Calculated properties

At the r2SCAN level, Au<sub>2</sub>Ge<sub>2</sub>Sr<sub>5</sub> [No. 64] shows a principal EFG component V<sub>zz</sub> at the Ge site of 9.66 ×10²¹ V/m², an EFG asymmetry parameter η at the Ge site of 0.61, an unsigned quadrupole coupling constant (QCC) of Ge of 45.8 MHz and a highest Ge NQR frequency of 7.40 MHz.
At the r2SCAN level, Ba<sub>2</sub>Ga<sub>3</sub>In [No. 8] shows a principal EFG component V<sub>zz</sub> at the In site of -2.19 ×10²¹ V/m², an EFG asymmetry parameter η at the In site of 0.70, an unsigned quadrupole coupling constant (QCC) of In of 41.0 MHz and a highest In NQR frequency of 6.55 MHz.
At the r2SCAN+rVV10 level, Ba<sub>2</sub>Pd<sub>3</sub>Sb<sub>4</sub>Y [No. 115] shows a principal EFG component V<sub>zz</sub> at the Ba site of 4.27 ×10²¹ V/m², an EFG asymmetry parameter η at the Ba site of 0.19, an unsigned quadrupole coupling constant (QCC) of Ba of 24.4 MHz, a highest Ba NQR frequency of 12.3 MHz, a principal EFG component V<sub>zz</sub> at the Y site of 1.25 ×10²¹ V/m² and an EFG asymmetry parameter η at the Y site of 0.00.
At the r2SCAN level, Ca<sub>2</sub>Zn [No. 140] shows a principal EFG component V<sub>zz</sub> at the Ca site of 2.22 ×10²¹ V/m², an EFG asymmetry parameter η at the Ca site of 0.32, an unsigned quadrupole coupling constant (QCC) of Ca of 2.19 MHz, a highest Ca NQR frequency of 0.463 MHz, a principal EFG component V<sub>zz</sub> at the Zn site of 0.74 ×10²¹ V/m² and an EFG asymmetry parameter η at the Zn site of 0.00.
According to r2SCAN, CrV<sub>2</sub>W<sub>5</sub> [No. 55] has a principal EFG component V<sub>zz</sub> at the V site of 0.82 ×10²¹ V/m², an EFG asymmetry parameter η at the V site of 0.81, an unsigned quadrupole coupling constant (QCC) of V of 1.03 MHz, a highest V NQR frequency of 0.205 MHz, a principal EFG component V<sub>zz</sub> at the Cr site of -1.20 ×10²¹ V/m² and an EFG asymmetry parameter η at the Cr site of 0.55.
At the r2SCAN level, LiSr4B3N6 [Im-3m] shows a principal EFG component V<sub>zz</sub> at the Li site of 0.00 ×10²¹ V/m², a principal EFG component V<sub>zz</sub> at the Sr site of -8.07 ×10²¹ V/m², an EFG asymmetry parameter η at the Sr site of 0.00, an unsigned quadrupole coupling constant (QCC) of Sr of 59.5 MHz, a highest Sr NQR frequency of 9.92 MHz and a principal EFG component V<sub>zz</sub> at the B site of -3.47 ×10²¹ V/m².
At the r2SCAN level, BiNaS<sub>2</sub> [No. 166] shows a principal EFG component V<sub>zz</sub> at the Na site of -0.101 ×10²¹ V/m², an EFG asymmetry parameter η at the Na site of 0.00, an unsigned quadrupole coupling constant (QCC) of Na of 0.255 MHz, a highest Na NQR frequency of 0.128 MHz, a principal EFG component V<sub>zz</sub> at the Bi site of 3.37 ×10²¹ V/m² and an EFG asymmetry parameter η at the Bi site of 0.00.
According to r2SCAN, B<sub>2</sub>RhTa [No. 62] has a principal EFG component V<sub>zz</sub> at the Ta site of 15.8 ×10²¹ V/m², an EFG asymmetry parameter η at the Ta site of 0.31, an unsigned quadrupole coupling constant (QCC) of Ta of 1213 MHz, a highest Ta NQR frequency of 257 MHz, a principal EFG component V<sub>zz</sub> at the Rh site of -3.43 ×10²¹ V/m² and an EFG asymmetry parameter η at the Rh site of 0.43.
At the r2SCAN+rVV10 level, H<sub>2</sub>ISm [No. 166] shows a principal EFG component V<sub>zz</sub> at the I site of 9.14 ×10²¹ V/m², an EFG asymmetry parameter η at the I site of 0.00, an unsigned quadrupole coupling constant (QCC) of I of 152 MHz and a highest I NQR frequency of 45.6 MHz.
At the r2SCAN+rVV10 level, BaYCuTe3 [P21/m] shows a principal EFG component V<sub>zz</sub> at the Ba site of 2.40 ×10²¹ V/m², an EFG asymmetry parameter η at the Ba site of 0.03, an unsigned quadrupole coupling constant (QCC) of Ba of 13.7 MHz, a highest Ba NQR frequency of 6.85 MHz, a principal EFG component V<sub>zz</sub> at the Y site of -1.42 ×10²¹ V/m² and an EFG asymmetry parameter η at the Y site of 0.06.
According to r2SCAN, AgBa<sub>2</sub>InO<sub>4</sub> [No. 123] has a principal EFG component V<sub>zz</sub> at the Ag site of -24.0 ×10²¹ V/m², an EFG asymmetry parameter η at the Ag site of 0.00, a principal EFG component V<sub>zz</sub> at the Ba site of 11.9 ×10²¹ V/m², an EFG asymmetry parameter η at the Ba site of 0.00, an unsigned quadrupole coupling constant (QCC) of Ba of 67.9 MHz and a highest Ba NQR frequency of 33.9 MHz.
According to r2SCAN, CdF<sub>8</sub>GeNa<sub>2</sub> [No. 65] has a principal EFG component V<sub>zz</sub> at the Ge site of -2.49 ×10²¹ V/m², an EFG asymmetry parameter η at the Ge site of 0.69, an unsigned quadrupole coupling constant (QCC) of Ge of 11.8 MHz and a highest Ge NQR frequency of 1.89 MHz.